Simulation summary

r2SCAN+rVV10 with HSE06 band edges run on Sr3P4 (Fdd2), Sr vacancy, site 16b at 0.0 0.17 0.5, in the growth that favours it most finished: E_form (E_F at midgap) = 2.12 eV
r2SCAN run on bixbyite In2O3 (#206), W_In–V_In center finished: metastable (+2/+1) double donor level above the valence band = 0.31 eV, metastable (+1/0) donor level above the valence band = 0.39 eV
r2SCAN run on rhombohedral B5PAsSb3 (#160), under biaxial strain of +1.5% in the (10-10) plane finished: lowest q = 0 optical phonon frequency ν_opt (minus sign if imaginary) = 71.67 cm-1
HSE06 run on Cu2ZnSn0.875Ge0.125S4 (I-4), random alloy finished: E_c(k) − E_VBM at zone-boundary k = (0.5, 0.5, 0) = 1.75 eV
r2SCAN+rVV10 with HSE06 band edges run on alpha-GeTe, Cr_Ge defect, growth conditions giving the lowest defect formation energy finished: formation energy at the VBM for charge state +1 = 0.98 eV, formation energy at the VBM for charge state 0 = 1.06 eV, formation energy at the VBM for charge state -1 = 1.51 eV
r2SCAN run on Chevrel-phase Mo3S4, 600 K finished: phononic part of the thermal conductivity = 2.8 W/m·K, κ_lat without phonon-isotope scattering = 2.8 W/m·K, phonon thermal conductivity for a grain size of 100 nm = 2.1 W/m·K, lattice thermal diffusivity = 1.3 mm²/s, isochoric volumetric heat capacity = 2.07 MJ/(m³ K), anharmonic phonon linewidth as a percentage of phonon frequency (weighted by heat capacity) = 2.0
MACE-MPA-0 (machine-learned potential) run on orthorhombic Ta3W2Mo3 (#71) finished: volume per atom = 16.6 Å³/atom
r2SCAN run on orthorhombic Sr2CuS3 (#71) finished: electric field gradient V_zz at Sr = -1.26 ×10²¹ V/m², asymmetry parameter of the electric field gradient at Sr = 0.12, Sr quadrupolar coupling constant C_Q (absolute value) = 9.30 MHz, highest ν_NQR(Sr) = 1.55 MHz, electric field gradient V_zz at Cu = -1.86 ×10²¹ V/m², asymmetry parameter of the electric field gradient at Cu = 0.80